Computed values

Crystal  Space group  Functional  Nearest neighbours (Ca–As) [Å]  Nearest neighbours (Ca–Cl) [Å]
Ca₈As₅Cl  I4̄, tetragonal  r2SCAN+rVV10  2.88  3.00